MoReSe4 (P-6m2) / MS2 / total spin moment: 0.03 μB/formula unit
L12 MnPt3 (Pm-3m) / HSE06 / magnetic moment: 5.11 μB/formula unit
BeO3Si (Ibam) / r²SCAN / magnetic moment: 0.00 μB/formula unit
TmTiGe (P4/nmm) / r²SCAN (remark: 4f moments left out) / magnetic moment: 0.5 μB per formula unit
PtSiV (P63/mmc) / r²SCAN (remark: other calculations of this phase find no net moment) / total spin moment: 2.32 μB per formula unit
N6NiSc5 (P-3m1) / AM05 (remark: another spin order may be lower) / magnetic moment: 0.95 μB per formula unit
VCrH2 (P2/m) / r²SCAN / total magnetic moment: 0.00 μB/formula unit
Ca2RhSi (P21/m) / r²SCAN / total magnetic moment: 0.00 μB per formula unit
Co2B (I4/mcm) / PBE / total magnetic moment: 2.03 μB per formula unit
Cs2Ti(TeO3)3 (P63/m) / r²SCANh / total magnetic moment per formula unit: 0.00 μB
Tl2MgO2 (R-3m) / rev-vdW-DF2 / net magnetic moment: 0.00 μB per formula unit
alpha-silver metavanadate / r²SCAN / total spin moment: 0.00 μB per formula unit
KTe3Tl4 (I4/mcm) / r²SCAN+rVV10 / net magnetic moment per f.u.: 0.00 μ_B
Ca2LaNiPt8 (R-3m) / r²SCAN / net moment: 0.00 μB/formula unit
Cs4Ag3InTe4Cl2 (C222) / r²SCAN / net moment: 0.00 μB/formula unit
CdMg2S3 (Cmc21) / r²SCAN / total spin moment: 0.00 μB/formula unit
Ni3GaTe2 (P63/mmc) / LDA / magnetic moment: 0.00 μB per formula unit
AuH7K3Pd2 (P4/mmm) / r²SCAN+rVV10 / net moment: 0.00 μB/formula unit
NaLiHfO3 (C2/c) / r²SCAN / magnetic moment: 0.00 μB per formula unit
BrMnTh (P-3m1) / r²SCAN+rVV10 / net moment: 0.00 μB/formula unit
gadolinium oxyselenide (Gd2O2Se) (I4/mmm) / PBEsol (remark: other calculations of this phase find no net moment) / total magnetic moment: 14.00 μB/formula unit
CrSn4Ti2 (P4/mmm) / r²SCAN / magnetic moment: 4.70 μB/formula unit
InPd2Y2 (P4/mbm) / r²SCAN / magnetic moment: 0.00 μB per formula unit
Ac2NiO6Rh (P21/c) / r²SCAN+U / total spin moment: 0.00 μB per formula unit